* Ca2ZnO3 (space group Cmc21), holes: HSE06 with spin–orbit coupling thermopower S with 1e+18 carriers/cm³ at 900 K 831 uV/K, thermopower S with 1e+19 carriers/cm³ at 900 K 632 uV/K, thermopower S with 1e+20 carriers/cm³ at 900 K 434 uV/K, thermopower S with 1e+21 carriers/cm³ at 900 K 233 uV/K
* Hf4N4Ta (space group I4/m, #87): DFT-r2SCAN shear modulus μ 158 GPa, Young's modulus 395 GPa, Poisson ratio (ν) 0.25, crystal density 14 g/cc, bulk modulus 263 GPa, universal anisotropy index A^U 0.12
* MnNiSi (space group P21/m, #11): DFT-r2SCAN spontaneous magnetization 1.02 T, degree of spin polarisation at the Fermi energy -3 %; vs expt.: MnNiSi (Pnma): saturation moment per atom = 0.773 μB (300 K, at 20 kOe)
* As4BeGe2Zn (space group I-4, #82): DFT-r2SCAN B0 73 GPa
* EuMg2Cu9 (space group P63/mmc): DFT-r2SCAN d ln M/d ln V 0.01, bulk modulus 103 GPa
* Co12Ho2P7 (space group P-6, #174): DFT-r2SCAN occupation n_5d per Ho atom 2.5, occupation n_3d per Co atom 7.9, Co 3d-band center vs. EF (occupied states) -2.26 eV, occupation n_3p per P atom 3.7, P 3p-band center vs. EF (occupied states) -5.49 eV
* Au2SbTb5 (space group I4/mcm, #140): DFT-r2SCAN interband contribution to ε2 at 3 eV 7.6, interband contribution to ε2 at 5 eV 7.5
* ferroelectric lithium tantalate (space group R3c, #161), N interstitial defect: DD-RSH-CAM zero-phonon line energy E_ZPL for capture of an electron by the defect with charge +3 3.69 eV, mean phonon energy of the q → q − 1 electron-capture transition with q = +3 113 meV, classical CC-diagram barrier to nonradiative electron trapping by a defect of charge +3 0.50 eV, vertical emission energy for radiative electron capture by the +3 state 1.89 eV
* rock-salt cadmium telluride (space group Fm-3m, #225): r2SCAN+rVV10 distance between the nearest cadmium and tellurium atoms 3.02 Å
* CoCuRu2W4 (space group Amm2, #38), +2% uniaxial strain along [001]: DFT (LDA) DOS within ~0.2 eV of EF 0.761 states/eV per atom
* olivine-type GeMg2Se4, N on the Se site, site 4c at 0.07 0.25 0.75: DFT-HSE06 (remark: further charges may be stable) (0/-) CTL above the VBM 0.37 eV, (0/-) CTL below the CBM 2.06 eV
* BiRb2S4Y (space group P2/m, #10): DFT-PBEsol Hill shear modulus 26.06 GPa, Young's modulus (Voigt–Reuss–Hill average) 65.36 GPa, νH 0.254, polycrystalline longitudinal elastic wave velocity vl 4.168 km s⁻¹, vt (polycrystal) 2.394 km s⁻¹
* C4H6O3 (space group P21/c, #14): r2SCAN+rVV10 distance between the nearest carbon and hydrogen atoms 1.09 Å, distance between the nearest carbon and oxygen atoms 1.22 Å
* 4H-aluminum nitride (space group P63mc, #186): r2SCAN+rVV10 lattice thermal conductivity along the a axis at 300 K from the Boltzmann transport equation with r2SCAN 265.70 W/m·K, lattice contribution to the thermal conductivity along b at 300 K (Boltzmann transport, r2SCAN meta-GGA) 265.70 W/m·K, lattice thermal conductivity κL in the c direction at 300 K from the phonon BTE with the r2SCAN functional 208.78 W/m·K, phonon mean free path at 50% cumulative lattice thermal conductivity at 300 K (BTE, r2SCAN) 186.8 nm, lattice contribution to the thermal conductivity at 300 K (directional average, single isotope per element, r2SCAN + BTE) 247.04 W/m·K, fractional four-phonon contribution to the inverse lifetime of heat-carrying phonons at 300 K from Boltzmann transport theory at the r2SCAN level 1.8 %; vs expt.: AlN (hexagonal, P63mc): thermal conductivity = 285 W/(m K); AlN (wurtzite, P63mc): thermal conductivity = 180 W/(m K) (ceramic)
* H2Mg5O6 (space group P-3m1, #164): r2SCAN+rVV10 shifted to the HSE06 gap direct absorption onset at α = 1 μm⁻¹ 6.04 eV, calculated absorption edge offset above Eg 0.03 eV, direct absorption onset at α = 10 μm⁻¹ 7.28 eV, α at 589 nm (direct transitions only) 0.00 per μm, limiting efficiency of a 0.5-micrometre-thick solar cell based on the direct absorption spectrum 0.0 %
* Mg5IrAu (space group P4/mmm): DFT-r2SCAN g(EF) 0.35 per eV per atom
* barium nickelate (BaNiO3) (space group P63mc, #186), (11-20) facet, 11.2 Å film: DFT-HSE06 (remark: doubtful: it includes the strain energy of another functional's geometry) surface energy σ 0.90 J/m²
* Pt (111) on top of Ga2O3 (0001) (corundum structure): r2SCAN+rVV10 equilibrium interfacial distance d0 2.15 Å
* AgLa2Pd3Sb4 (space group P-4m2, #115): DFT-r2SCAN average QTAIM charge of La 1.61 e, average QTAIM charge of Pd -0.73 e, average QTAIM charge of Ag -0.25 e, average QTAIM charge of Sb -0.20 e
* Li3MgPd18Re2 (space group I4mm, #107): DFT-HSE06 calculated band gap 0.00 eV
* B9Ba3O18Sc (space group P63/m, #176): DFT-r2SCAN convex hull distance ΔE_hull 1 meV per atom, E_coh 6.70 eV/atom, crystal density 3.83 g/cc
* antimony(III) sulfide (Sb2S3) (space group R-3m, #166), conduction-band electrons: HSE06 with spin–orbit coupling maximum PF/τ at 900 K with a Seebeck coefficient of at least 100 μV/K in magnitude 15 ×10¹⁰ W/(m K² s)
* Ag2GeHgS3Te (space group Cm, #8): r2SCAN+rVV10 and r2SCAN (remark: signs depend on the cell's orientation) piezoelectric stress constant (e11) -0.02 C m⁻², piezoelectric stress constant (e12) 0.37 C m⁻², piezoelectric stress constant (e13) 0.27 C m⁻², piezoelectric stress constant (e15) 0.32 C m⁻², piezoelectric stress constant (e24) -0.52 C m⁻², piezoelectric stress constant (e26) 0.04 C m⁻²
* Al3CoCuNi (space group P4mm, #99), (110) facet, 8.1 Å film: PBEsol+DMFT largest persistent d-electron local moment in the paramagnet 0.366 μB, max. d-shell μ_inst 1.372 μB, quasiparticle mass renormalization 1.366